{"formula": "HfZrNb2S8", "sg": "#12", "case": "Br substitutional on S (site 1 of 4), 1 out of 16", "xc": "HSE06+D3(BJ)", "remark": "doubtful: it includes the strain energy of another functional's geometry", "substitutional energy [eV]": -0.8}
{"formula": "BaPt2As2", "sg": "#139", "case": "Si substitutional on As, 1 out of 10", "xc": "mBEEF", "remark": "doubtful: it includes the strain energy of another functional's geometry", "substitutional energy [eV]": 0.1}
{"formula": "HfTi2In", "sg": "#123", "case": "Pb substitutional on In, 1 out of 8", "xc": "r²SCAN", "substitutional energy [eV]": 0.4}
{"formula": "Ti3Nb2C2N3", "sg": "I4/mmm", "case": "P substituting for N (next to 2 Nb and 4 Ti), 1 in 15", "xc": "GGA-PBEsol", "substitutional energy [eV]": 3.0}
{"formula": "Co2HfSi2", "sg": "I4/mmm", "case": "In substituting for Si, 1 in 10", "xc": "r²SCAN", "substitutional energy [eV]": 3.2}
{"formula": "TiTa6W", "sg": "#200", "case": "Mo substitutional on W, 1 out of 4", "xc": "N12", "remark": "doubtful: it includes the strain energy of another functional's geometry", "substitutional energy [eV]": 0.0}
{"formula": "IrSn", "sg": "#164", "case": "Pb substitutional on Ir, 1 out of 18", "xc": "r2SCAN+SOC", "remark": "doubtful: it includes the strain energy of another functional's geometry", "substitutional energy [eV]": 1.8}
{"formula": "Hf2Nb2CN3", "sg": "#123", "case": "Zr substitutional on Hf (next to 6 N), 1 out of 8", "xc": "MS-B86bl", "remark": "doubtful: it includes the strain energy of another functional's geometry", "substitutional energy [eV]": 0.0}